Calculated properties

r²SCAN+rVV10 shifted to the HSE06 gap predicts that Au₂BiCs₄Sb (space group Amm2, no. 38) has a long-wavelength limit of the optical refractive index n∞ of 2.72, an ion-clamped dielectric constant of 7.40, an index of refraction at 589 nm of 3.68, a long-wavelength birefringence of 0.520, a Δn at 589 nm of 1.545 and a photon energy at which the direct absorption coefficient reaches 1 μm⁻¹ of 1.88 eV. r²SCAN shifted to the HSE06 gap gives ErLiO₈W₂ (space group P2/c, no. 13) a long-wavelength limit of the optical refractive index n∞ of 2.08, an ion-clamped dielectric constant of 4.33, an index of refraction at 589 nm of 2.13, a long-wavelength birefringence of 0.097, a Δn at 589 nm of 0.105 and a V-number of 31. r²SCAN shifted to the HSE06 gap gives stannite copper manganese tin sulfide a long-wavelength limit of the optical refractive index n∞ of 2.77, an ion-clamped dielectric constant of 7.69, an index of refraction at 589 nm of 2.96, a long-wavelength birefringence of 0.108, a Δn at 589 nm of 0.210 and a photon energy at which the direct absorption coefficient reaches 1 μm⁻¹ of 1.38 eV. r²SCAN shifted to the HSE06 gap predicts that Br₂CaEuH₂O₂ (space group P3m1, no. 156) has a long-wavelength limit of the optical refractive index n∞ of 1.78, an ion-clamped dielectric constant of 3.17, an index of refraction at 589 nm of 1.83, a long-wavelength birefringence of 0.016, a Δn at 589 nm of 0.037 and a V-number of 17. r²SCAN shifted to the HSE06 gap predicts that K₄O₅Te (space group I4, no. 79) has a long-wavelength limit of the optical refractive index n∞ of 1.67, an ion-clamped dielectric constant of 2.78, an index of refraction at 589 nm of 1.70, a long-wavelength birefringence of 0.078, a Δn at 589 nm of 0.090 and a V-number of 33. r²SCAN+rVV10 shifted to the HSE06 gap gives RhBr₃ (rhodium(III) bromide) (space group P3̄1c, no. 163) a long-wavelength limit of the optical refractive index n∞ of 2.51, an ion-clamped dielectric constant of 6.28, an index of refraction at 589 nm of 2.78, a long-wavelength birefringence of 0.159, a Δn at 589 nm of 0.205 and a photon energy at which the direct absorption coefficient reaches 1 μm⁻¹ of 2.70 eV. r²SCAN shifted to the HSE06 gap gives SrCa2F6 (space group I4/mmm) a long-wavelength limit of the optical refractive index n∞ of 1.46, an ion-clamped dielectric constant of 2.14, an index of refraction at 589 nm of 1.47, a long-wavelength birefringence of 0.001, a Δn at 589 nm of 0.001 and a V-number of 110. r²SCAN shifted to the HSE06 gap gives Na2NbF6 (space group P42/mnm) a long-wavelength limit of the optical refractive index n∞ of 1.45, an ion-clamped dielectric constant of 2.10, an index of refraction at 589 nm of 1.46, a long-wavelength birefringence of 0.015, a Δn at 589 nm of 0.016 and a photon energy at which the direct absorption coefficient reaches 1 μm⁻¹ of 7.85 eV. r²SCAN shifted to the HSE06 gap predicts that Tl2Rh2NpS6 (space group C2/m) has a long-wavelength limit of the optical refractive index n∞ of 3.17, an ion-clamped dielectric constant of 10.1, an index of refraction at 589 nm of 3.82, a long-wavelength birefringence of 0.049, a Δn at 589 nm of 0.234 and a photon energy at which the direct absorption coefficient reaches 1 μm⁻¹ of 1.73 eV. r²SCAN shifted to the HSE06 gap predicts that BiO₆PaRb₂ (space group Fm3̄m, no. 225) has a long-wavelength limit of the optical refractive index n∞ of 2.12, an ion-clamped dielectric constant of 4.52, an index of refraction at 589 nm of 2.23, a V-number of 12, a photon energy at which the direct absorption coefficient reaches 1 μm⁻¹ of 3.21 eV and a calculated blueshift of the absorption onset from the bandgap of 0.37 eV. r²SCAN shifted to the HSE06 gap predicts that CaMg₂O₇Ti₂ (space group Cmc2₁, no. 36) has a long-wavelength limit of the optical refractive index n∞ of 2.10, an ion-clamped dielectric constant of 4.43, an index of refraction at 589 nm of 2.17, a long-wavelength birefringence of 0.001, a Δn at 589 nm of 0.005 and a V-number of 22. r²SCAN shifted to the HSE06 gap gives H₃O₆P₂Rb (space group P1̄, no. 2) a long-wavelength limit of the optical refractive index n∞ of 1.56, an ion-clamped dielectric constant of 2.43, an index of refraction at 589 nm of 1.57, a long-wavelength birefringence of 0.036, a Δn at 589 nm of 0.037 and a V-number of 64. r²SCAN shifted to the HSE06 gap predicts that AsRhS (space group Pmn2₁, no. 31) has a long-wavelength limit of the optical refractive index n∞ of 3.83, an ion-clamped dielectric constant of 14.7, an index of refraction at 589 nm of 5.04, a long-wavelength birefringence of 0.073, a Δn at 589 nm of 0.457 and a photon energy at which the direct absorption coefficient reaches 1 μm⁻¹ of 1.82 eV. r²SCAN shifted to the HSE06 gap predicts that GaTaO₄ (gallium tantalate) (space group Pnc2, no. 30) has a long-wavelength limit of the optical refractive index n∞ of 2.10, an ion-clamped dielectric constant of 4.41, an index of refraction at 589 nm of 2.14, a long-wavelength birefringence of 0.109, a Δn at 589 nm of 0.119 and a V-number of 35. r²SCAN shifted to the HSE06 gap+SOC gives Bi₂OSr₄ (space group I4mm, no. 107) a long-wavelength limit of the optical refractive index n∞ of 2.91, an ion-clamped dielectric constant of 8.45, an index of refraction at 589 nm of 3.33, a long-wavelength birefringence of 0.124, a Δn at 589 nm of 0.241 and a photon energy at which the direct absorption coefficient reaches 1 μm⁻¹ of 1.14 eV. r²SCAN+U shifted to the HSE06 gap gives MoO₁₁P₃Pb₂ (space group P2₁/c, no. 14) a long-wavelength limit of the optical refractive index n∞ of 1.91, an ion-clamped dielectric constant of 3.64, an index of refraction at 589 nm of 1.95, a long-wavelength birefringence of 0.030, a Δn at 589 nm of 0.033 and a V-number of 31. r²SCAN+U shifted to the HSE06 gap gives Mg14MnFeO16 (space group P4/mmm) a long-wavelength limit of the optical refractive index n∞ of 1.76, an ion-clamped dielectric constant of 3.09, an index of refraction at 589 nm of 1.78, a long-wavelength birefringence of 0.014, a Δn at 589 nm of 0.017 and a V-number of 50. r²SCAN+U+rVV10 shifted to the HSE06 gap gives Cl₆CrCuRb (space group C2, no. 5) a long-wavelength limit of the optical refractive index n∞ of 1.77, an ion-clamped dielectric constant of 3.12, an index of refraction at 589 nm of 1.81, a long-wavelength birefringence of 0.117, a Δn at 589 nm of 0.148 and a V-number of 19. r²SCAN shifted to the HSE06 gap predicts that CaPuO2(SeO3)2 (space group P-1) has a long-wavelength limit of the optical refractive index n∞ of 1.92, an ion-clamped dielectric constant of 3.69, an index of refraction at 589 nm of 2.00, a long-wavelength birefringence of 0.106, a Δn at 589 nm of 0.128 and a photon energy at which the direct absorption coefficient reaches 1 μm⁻¹ of 2.59 eV. r²SCAN+rVV10 shifted to the HSE06 gap predicts that Pr3CBr5 (space group P-1) has a long-wavelength limit of the optical refractive index n∞ of 2.58, an ion-clamped dielectric constant of 6.64, an index of refraction at 589 nm of 2.71, a long-wavelength birefringence of 0.181, a Δn at 589 nm of 1.770 and a photon energy at which the direct absorption coefficient reaches 1 μm⁻¹ of 1.09 eV. r²SCAN+rVV10 shifted to the HSE06 gap predicts that Se₄Sn₂Zr (space group Pbam, no. 55) has a long-wavelength limit of the optical refractive index n∞ of 3.22, an ion-clamped dielectric constant of 10.3, an index of refraction at 589 nm of 4.29, a long-wavelength birefringence of 0.242, a Δn at 589 nm of 1.221 and a photon energy at which the direct absorption coefficient reaches 1 μm⁻¹ of 1.10 eV. r²SCAN shifted to the HSE06 gap predicts that Li5NI2 (space group Immm) has a long-wavelength limit of the optical refractive index n∞ of 1.95, an ion-clamped dielectric constant of 3.81, an index of refraction at 589 nm of 2.03, a long-wavelength birefringence of 0.026, a Δn at 589 nm of 0.032 and a V-number of 17. r²SCAN shifted to the HSE06 gap predicts that BeF₆HoK (space group P2₁/m, no. 11) has a long-wavelength limit of the optical refractive index n∞ of 1.44, an ion-clamped dielectric constant of 2.09, an index of refraction at 589 nm of 1.45, a long-wavelength birefringence of 0.013, a Δn at 589 nm of 0.013 and a V-number of 120. r²SCAN shifted to the HSE06 gap+SOC predicts that BiTaO4 (space group P-1) has a long-wavelength limit of the optical refractive index n∞ of 2.32, an ion-clamped dielectric constant of 5.39, an index of refraction at 589 nm of 2.41, a long-wavelength birefringence of 0.089, a Δn at 589 nm of 0.101 and a V-number of 20. r²SCAN+rVV10 shifted to the HSE06 gap predicts that Ag₂CdSe₃SiTe (space group Cm, no. 8) has a long-wavelength limit of the optical refractive index n∞ of 2.71, an ion-clamped dielectric constant of 7.34, an index of refraction at 589 nm of 2.99, a long-wavelength birefringence of 0.096, a Δn at 589 nm of 0.245 and a photon energy at which the direct absorption coefficient reaches 1 μm⁻¹ of 1.45 eV. r²SCAN shifted to the HSE06 gap gives ordered CaHf₀.₅Zr₀.₅N₂ (space group P2/m, no. 10) a long-wavelength limit of the optical refractive index n∞ of 2.76, an ion-clamped dielectric constant of 7.64, an index of refraction at 589 nm of 3.37, a long-wavelength birefringence of 0.157, a Δn at 589 nm of 0.194 and a photon energy at which the direct absorption coefficient reaches 1 μm⁻¹ of 2.12 eV. r²SCAN shifted to the HSE06 gap gives BLaMoO₆ (space group P2₁, no. 4) a long-wavelength limit of the optical refractive index n∞ of 2.00, an ion-clamped dielectric constant of 4.02, an index of refraction at 589 nm of 2.05, a long-wavelength birefringence of 0.015, a Δn at 589 nm of 0.016 and a V-number of 32. r²SCAN+rVV10 shifted to the HSE06 gap predicts that C₁₀H₁₄CoN₄O₈ (space group P1̄, no. 2) has a long-wavelength limit of the optical refractive index n∞ of 1.71, an ion-clamped dielectric constant of 2.91, an index of refraction at 589 nm of 1.75, a long-wavelength birefringence of 0.370, a Δn at 589 nm of 0.427 and a V-number of 19. r²SCAN+rVV10 shifted to the HSE06 gap predicts that P₂Sr₂Zn (space group Cmc2₁, no. 36) has a long-wavelength limit of the optical refractive index n∞ of 2.86, an ion-clamped dielectric constant of 8.18, an index of refraction at 589 nm of 3.33, a long-wavelength birefringence of 0.029, a Δn at 589 nm of 0.067 and a photon energy at which the direct absorption coefficient reaches 1 μm⁻¹ of 1.83 eV. r²SCAN+rVV10 shifted to the HSE06 gap predicts that PbRb₂S₂ (space group P2₁/c, no. 14) has a long-wavelength limit of the optical refractive index n∞ of 2.14, an ion-clamped dielectric constant of 4.60, an index of refraction at 589 nm of 2.31, a long-wavelength birefringence of 0.138, a Δn at 589 nm of 0.167 and a photon energy at which the direct absorption coefficient reaches 1 μm⁻¹ of 2.71 eV. r²SCAN+rVV10 shifted to the HSE06 gap predicts that F₆InSbZn (space group P3, no. 143) has a long-wavelength limit of the optical refractive index n∞ of 1.79, an ion-clamped dielectric constant of 3.19, an index of refraction at 589 nm of 1.84, a long-wavelength birefringence of 0.066, a Δn at 589 nm of 0.078 and a V-number of 17. r²SCAN+rVV10 shifted to the HSE06 gap predicts that C₇H₁₁O₁₅S₂Sc₃ (space group P1̄, no. 2) has a long-wavelength limit of the optical refractive index n∞ of 1.73, an ion-clamped dielectric constant of 3.00, an index of refraction at 589 nm of 1.76, a long-wavelength birefringence of 0.164, a Δn at 589 nm of 0.185 and a V-number of 33.